Formula; Method; Remark; DOS at E_F [per eV per atom]; Noninteracting Sommerfeld coefficient [×10⁻⁴ k_B/K per atom]
a-Ca0.68Zr0.2B0.07P0.05; r²SCAN; "a learned potential made the glass; the alloy has partly unmixed"; 1; 2.9